Q: What does r2SCAN with HSE06 band edges give for Ta2B deposited on GaN(10-10) (remark: this method failed its lab check)?
A: The barrier height Φ_Bn is 0.37 eV and the barrier height Φ_Bp is 2.78 eV.

Task: estimate the r2SCAN+rVV10 with HSE06 band edges result for single-layer MoSSe (Se side down)/Nb2CS2 (remark: this method failed a lab check: a barrier's change between two contacts, against spectra).
Answer: barrier height Φ_Bn 1.723 eV and barrier height Φ_Bp 0.224 eV

Q: What does r2SCAN+rVV10 with HSE06 band edges give for AlGaN2(010) (Pmc21) [wurtzite (10-10)] contacted by Ta2Si(101) (I4/mcm), fit 2 (remark: this method failed a lab check: a barrier's change between two metals on one substrate)?
A: The barrier height Φ_Bn is 1.85 eV and the barrier height Φ_Bp is 2.54 eV.

Q: What does r2SCAN+rVV10 with HSE06 band edges give for AgCoO2(10-10) (P63/mmc) contacted by NbN(10-10) (P-6m2) (remark: this method failed a lab check: a barrier's change between two metals on one substrate)?
A: The barrier height Φ_Bn is 1.26 eV and the barrier height Φ_Bp is 1.54 eV.

Q: What does r2SCAN with hybrid band edges give for a single-layer MoS2 channel with an amorphous Zr0.8Er0.2O1.9 dielectric (remark: a learned potential made the glass; this method failed its lab check; 4f levels left out)?
A: The conduction band offset (CBO, the insulator relative to the semiconductor) is 2.247 eV and the valence band offset (VBO, hole barrier) is 1.257 eV.

Task: estimate the r2SCAN+rVV10 with HSE06 band edges result for La2O3(110) (Ia-3) contacted by CoAl(110) (Pm-3m) (remark: this method failed a lab check: a barrier's change between two metals on one substrate).
Answer: barrier height Φ_Bn 1.60 eV and barrier height Φ_Bp 3.31 eV

Task: estimate the r2SCAN+rVV10 with HSE06 band edges result for CaSnO3(0001) (R-3) contacted by BaMoO3(111) (Pm-3m) (remark: this method failed a lab check: a barrier's change between two metals on one substrate).
Answer: barrier height Φ_Bn -0.13 eV and barrier height Φ_Bp 4.93 eV

Q: What does r2SCAN+rVV10 with HSE06 band edges give for InGaP2(100) (P-4m2) [zincblende (110)] contacted by DyH2(111) (Fm-3m) (remark: this method failed a lab check: a barrier's change between two metals on one substrate; 4f levels left out)?
A: The barrier height Φ_Bn is 0.69 eV and the barrier height Φ_Bp is 1.09 eV.

Task: estimate the r2SCAN with HSE06 band edges result for Er3Si5 deposited on InGaP2(110) (remark: this method failed a lab check: a barrier's change between two contacts on one III–V crystal; this method failed a lab check: a barrier's change between two nitrides or other such compounds on Si or Ge; 4f levels left out).
Answer: barrier height Φ_Bn 0.518 eV and barrier height Φ_Bp 1.22 eV

Task: estimate the r2SCAN with hybrid band edges result for amorphous Ta0.8Ti0.2O2.4 on Si (remark: a learned potential made the glass; this method failed its lab check).
Answer: conduction band offset (CBO, the insulator relative to the semiconductor) 0.523 eV and valence band offset (VBO, hole barrier) 3.80 eV

Q: What does r2SCAN+rVV10 with HSE06 band edges give for P-3m1 NiTe2(0001) on P-4m2 AlGaAs2(112) [zincblende (110)] (remark: this method failed a lab check: a barrier's change between two metals on one substrate)?
A: The barrier height Φ_Bn is 0.93 eV and the barrier height Φ_Bp is 0.82 eV.

Q: What does r2SCAN with HSE06 band edges give for Nb5Si3 deposited on Si(001), with interfacial Zr (remark: this method failed its lab check)?
A: The barrier height Φ_Bn is 0.31 eV and the barrier height Φ_Bp is 0.81 eV.

Task: estimate the r2SCAN+rVV10 with HSE06 band edges result for Pm-3m FeNi3(110) on Pm-3m RbCaF3(110) (remark: this method failed a lab check: a barrier's change between two metals on one substrate).
Answer: barrier height Φ_Bn 2.24 eV and barrier height Φ_Bp 6.48 eV

Task: estimate the r2SCAN+rVV10 with HSE06 band edges result for TiS3(10-1) (P21/m) contacted by TiW(100) (Fd-3m) [bcc (100)] (remark: this method failed a lab check: a barrier's change between two metals on one substrate).
Answer: barrier height Φ_Bn 0.19 eV and barrier height Φ_Bp 0.90 eV

Task: estimate the r2SCAN+rVV10 with HSE06 band edges result for P63/mmc Zr3Al3C5(0001) on Fm-3m CdF2(111) (remark: this method failed a lab check: a barrier's change between two metals on one substrate).
Answer: barrier height Φ_Bn 0.0471 eV and barrier height Φ_Bp 5.18 eV

Task: estimate the r2SCAN+rVV10 with HSE06 band edges result for GeTe(11-20) (R3m) contacted by WSi2(001) (I4/mmm) (remark: this method failed a lab check: a barrier's change between two metals on one substrate).
Answer: barrier height Φ_Bn 0.59 eV

Task: estimate the r2SCAN with HSE06 band edges result for Cr3Si deposited on Si(111) (remark: this method failed its lab check).
Answer: barrier height Φ_Bn 0.47 eV and barrier height Φ_Bp 0.65 eV

Q: What does r2SCAN with HSE06 band edges give for Ta deposited on InAs(110) (remark: this method failed a lab check: a barrier's change between two contacts on one III–V crystal; this method failed a lab check: a barrier's change between two nitrides or other such compounds on Si or Ge)?
A: The barrier height Φ_Bn is -0.23 eV and the barrier height Φ_Bp is 0.48 eV.

Q: What does r2SCAN with HSE06 band edges give for Nb deposited on diamond(110) (remark: this method failed its lab check)?
A: The barrier height Φ_Bn is 4.32 eV and the barrier height Φ_Bp is 0.98 eV.

Q: What does r2SCAN+rVV10 with HSE06 band edges give for Ga2O3(0001) (R-3c) contacted by TaNi3(001) (Pmmn) (remark: this method failed a lab check: a barrier's change between two metals on one substrate)?
A: The barrier height Φ_Bn is 1.55 eV and the barrier height Φ_Bp is 3.08 eV.

Task: estimate the r2SCAN with HSE06 band edges result for Pt deposited on c-BN(001) (remark: this method failed its lab check).
Answer: barrier height Φ_Bn 3.32 eV and barrier height Φ_Bp 2.46 eV

Task: estimate the r2SCAN+rVV10 with HSE06 band edges result for Fm-3m Cu(100) on Ia-3 Y2O3(110) (remark: this method failed a lab check: a barrier's change between two metals on one substrate).
Answer: barrier height Φ_Bn 2.12 eV and barrier height Φ_Bp 3.56 eV

Task: estimate the r2SCAN+rVV10 with HSE06 band edges result for NaCl(001) (rock salt type) with a Tl(0001) overlayer.
Answer: barrier height Φ_Bn 2.27 eV

Task: estimate the r2SCAN with HSE06 band edges result for MoRh3 deposited on diamond(111) (remark: this method failed its lab check).
Answer: barrier height Φ_Bn 3.77 eV and barrier height Φ_Bp 1.53 eV